DFT results

According to DFT (r2SCAN), V2W [Fmmm] has a density of states within about 0.4 eV of the Fermi energy of 1.168 states/eV per atom.
According to DFT (r2SCAN), ordered Hf2Zr0.5Ti0.5Sn [I4/mmm] has a density of states within about 0.4 eV of the Fermi energy of 1.026 states/eV per atom, a frequency of the highest optical mode at Γ in the computed cell of 193.2 cm^-1 and a ΔE_mix vs. I4/mmm Zr5TiSn2 and I4/mmm Hf5TiSn2 of 4.451 meV atom⁻¹.
At the DFT (PBEsol) level, neutral H_{i} in PdPtSb2 [P-3m1] (36-atom host supercell) shows a density of states within about 0.4 eV of the Fermi energy of 0.485 states/eV per atom.
According to WC, FePdSb4 [P2_1/c] has a density of states within about 0.4 eV of the Fermi energy of 0.644 states/eV per atom.
According to DFT (r2SCAN), VFe2C [Pna2_1] (-1.5% [100] uniaxial strain) (remark: doubtful) has a density of states within about 0.4 eV of the Fermi energy of 0.620 states/eV per atom, a spin polarisation near the Fermi level of -34.00 %, a largest atomic spin magnetic moment of 2.319 Bohr magnetons, a total energy per atom referenced to zero strain of 1.808 meV atom⁻¹ and a uniaxial stress σ (positive in tension) of -3.573 GPa.
At the DFT (PBEsol) level, MgSe2 [C2/m] (remark: doubtful: it relaxed to a cell whose proportions differ from the given one's by over 8%) shows a density of states within about 0.4 eV of the Fermi energy of 0.161 states/eV per atom.
According to vdW-DF2, Fe2AlGe [P4/mmm] (P4/mmm order with 67% unlike pairs) has a density of states within about 0.4 eV of the Fermi energy of 0.889 states/eV per atom and a largest atomic spin magnetic moment of 0.000 Bohr magnetons.
At the WC level, ScGaGeTe [P2_1/m] (superlattice with a 2 + 2 repeat) shows a density of states within about 0.4 eV of the Fermi energy of 0.345 states/eV per atom.
At the r²SCAN+SOC level, Hf_{Ca} (site 2 of 3) in ordered Sr0.375Ca0.625 [Cmmm] (sublattice concentration 1/20) shows a density of states within about 0.4 eV of the Fermi energy of 1.216 states/eV per atom.
According to MS0, Ru2PdPtO8 [Immm] has a density of states within about 0.4 eV of the Fermi energy of 0.527 states/eV per atom.
According to DFT (PBEsol), Fe_{Si} in trichromium silicide [Pm-3n] (x_Fe = 12.5%) has a density of states within about 0.4 eV of the Fermi energy of 0.753 states/eV per atom, a spin polarisation near the Fermi level of -3.41 %, a net magnetic moment of the simulation cell (spin only) of 1.923 Bohr magnetons and a largest atomic spin magnetic moment of 1.419 Bohr magnetons.
According to HSEsol, BaSrCaRuO6 [F-43m] (remark: not the ground state) has a density of states within about 0.4 eV of the Fermi energy of 0.282 states/eV per atom, a spin polarisation near the Fermi level of 99.85 % and a largest atomic spin magnetic moment of 1.247 Bohr magnetons.
According to r²SCAN+D3(BJ), 1T-tantalum disulphide has a density of states within about 0.4 eV of the Fermi energy of 0.459 states/eV per atom.
At the r²SCAN+rVV10 level, neutral N_{i} in ordered Zr0.5Ti0.5VSi4 [P1] (36-atom host supercell) shows a density of states within about 0.4 eV of the Fermi energy of 0.414 states/eV per atom.
According to r²SCAN+SOC, Bi_{Sn} in Hf3C2Sn [P6_3/mmc] (sublattice concentration 1/6) has a density of states within about 0.4 eV of the Fermi energy of 0.255 states/eV per atom.
According to optB86b-vdW, CrMo2Ir6Zn3 [Cmmm] has a density of states within about 0.4 eV of the Fermi energy of 0.588 states/eV per atom.
At the hybrid DFT (HSE06) level, Au2In3 [P-3m1] shows a density of states within about 0.4 eV of the Fermi energy of 0.319 states/eV per atom.
At the vdW-DF-cx level, Pt2NiAl3 [R3m] shows a density of states within about 0.4 eV of the Fermi energy of 0.504 states/eV per atom.
According to DFT (PBEsol), Hf2V4CN5 [P3m1] (keeping the Hf2Ti4CN5 lattice) has a density of states within about 0.4 eV of the Fermi energy of 0.672 states/eV per atom.
According to DFT (r2SCAN), Ta_{Mo} (next to 4 S and 2 Se) in MoVS3Se [P1] (sublattice concentration 1/4) has a density of states within about 0.4 eV of the Fermi energy of 0.393 states/eV per atom, a spin polarisation near the Fermi level of -25.47 %, a net magnetic moment of the simulation cell (spin only) of 3.67 Bohr magnetons and a largest atomic spin magnetic moment of 0.962 Bohr magnetons.
According to optB86b-vdW, neutral v_{As} (4-fold site) in Y2Ni4ZnAs3 [P-4m2] (30-atom host supercell) has a density of states within about 0.4 eV of the Fermi energy of 0.637 states/eV per atom.
At the DFT (r2SCAN) level, Ba4CuAgAu2O8 [I4/mmm] (at 2.5 GPa) (remark: doubtful: the average over energy may be far from the value at the Fermi level itself, and can even change the other way) shows a density of states within about 0.4 eV of the Fermi energy of 0.575 states/eV per atom.
At the hybrid DFT (HSE06) level, Ta4ZrNbW2Co4 [Amm2] (+1.5% equibiaxial strain in (001)) shows a density of states within about 0.4 eV of the Fermi energy of 0.607 states/eV per atom, a total energy per atom referenced to zero strain of 4.377 meV atom⁻¹ and a mean biaxial stress (tension positive) of 3.146 GPa.
According to DFT (r2SCAN), IrAlO4 [I4_1md] (at p = 10 GPa) has a density of states within about 0.4 eV of the Fermi energy of 0.284 states/eV per atom.
At the DFT (PBEsol) level, Ti3P [I-4] shows a density of states within about 0.4 eV of the Fermi energy of 0.899 states/eV per atom.
According to DFT (r2SCAN), neutral Cu_{Si} in LaCu2GeSi [I4mm] (25-atom host supercell) has a density of states within about 0.4 eV of the Fermi energy of 0.337 states/eV per atom.
At the hybrid DFT (HSE06) level, Cr substituting for W in WP2 [Cmc21] (1 in 12) shows a density of states within about 0.4 eV of the Fermi energy of 0.128 states/eV per atom.
According to SCAN+rVV10, neutral C_{i} in Mg3RhAg [Cmcm] (30-atom host supercell) has a density of states within about 0.4 eV of the Fermi energy of 0.378 states/eV per atom.
According to DFT (PBEsol), ScYN2 [Cmmm] (keeping the ScInN2 lattice) has a density of states within about 0.4 eV of the Fermi energy of 0.057 states/eV per atom.
At the AM05 level, MgLaAuZn [Imm2] shows a density of states within about 0.4 eV of the Fermi energy of 0.541 states/eV per atom.
At the DFT (LDA) level, Ge_{Si} in LaMo2Si2C [P4/mmm] (sublattice concentration 1/8) shows a density of states within about 0.4 eV of the Fermi energy of 0.534 states/eV per atom.
At the SCAN+rVV10 level, Ir2RhTe3S6 [C2/m] shows a density of states within about 0.4 eV of the Fermi energy of 0.266 states/eV per atom.